Calculated properties

When 3R-AgScO2 is calculated with DFT (r2SCAN), the hull distance is 0.0 meV/atom, the cohesive energy is 5.64 eV per atom and the D_calc is 5.57 g cm⁻³.

When RbInSb (C2/m, monoclinic) is calculated with r2SCAN+rVV10, the hull distance is 0.0 meV/atom, the cohesive energy is 2.60 eV per atom, the D_calc is 5.10 g cm⁻³ and the heat of formation with spin-orbit effects included is -0.511 eV per atom.